When Nb₃TiC₂Sn₂ (space group P3m1) is calculated with DFT (PBEsol), the volume per atom is 15.3 Å^3/atom.